First-principles data

Calculations on Mn2RaO4 (P21/m, #11) with hybrid DFT (HSE06) yield a calculated E_g^dir of 3.18 eV and a calculated E_g (with SOC) of 3.16 eV.
Calculations on SnHgAg2Te3S (Cm, #8) with r2SCAN+rVV10 yield a calculated E_g^dir of 0.26 eV and a calculated E_g (with SOC) of 0.13 eV.
Calculations on PuGaSrO5 (C2/c, #15) with DFT (r2SCAN) yield a calculated E_g^dir of 1.11 eV and a calculated E_g (with SOC) of 1.05 eV.
Calculations on ThCs2S3 (C2/m, #12) with hybrid DFT (HSE06) yield a calculated E_g^dir of 3.87 eV, a calculated E_g (with SOC) of 3.61 eV and a calculated lowest direct bandgap including spin-orbit interaction of 3.85 eV.
With GW (G₀W₀@r2SCAN), we obtain for MoIn6O12 (R-3, #148) a calculated E_g^dir of 3.82 eV, a QP renormalization factor Z_VBM of 0.73, a quasiparticle weight at the conduction band minimum of 0.82, a calculated E_g (with SOC) of 3.62 eV and a calculated lowest direct bandgap including spin-orbit interaction of 3.82 eV.
Calculations on SnBe2SiAs4 (Pc, #7) with hybrid DFT (HSE06) yield a calculated E_g^dir of 1.46 eV and a calculated E_g (with SOC) of 0.97 eV.
Calculations on PaLiBr5 (C2/c, #15) with hybrid DFT (HSE06) yield a calculated E_g^dir of 3.27 eV.
With DFT (r2SCAN), we obtain for scandium(III) phosphate (P63mc, #186) a calculated E_g^dir of 5.80 eV.
Calculations on InNaSeS (R3m, #160) with hybrid DFT (HSE06) yield a calculated E_g^dir of 2.33 eV.
With hybrid DFT (HSE06), we obtain for Ra2CmSbO6 (Fm-3m, #225) a calculated E_g^dir of 4.50 eV and a calculated E_g (with SOC) of 3.69 eV.
Calculations on Rb3B12H12I (R-3m, #166) with GW (G₀W₀@r2SCAN) yield a calculated E_g^dir of 7.41 eV, a QP renormalization factor Z_VBM of 0.82, a quasiparticle weight at the conduction band minimum of 0.86, a calculated E_g (with SOC) of 7.13 eV and a calculated lowest direct bandgap including spin-orbit interaction of 7.17 eV.
Calculations on CdK6O4 (P63mc, #186) with hybrid DFT (HSE06) yield a calculated E_g^dir of 3.12 eV.